Calculated properties

Within DFT (PBEsol), defect chalcopyrite ZnGa2Se4 (I-4) is found to have a cell volume (Z = 2) of 329.3 Å³.